Simulation summary

Task: estimate the SevenNet-l3i5 (machine-learned potential) result for NaLuBi2O6 (R3).
Answer: ΔEf -1.79 eV per atom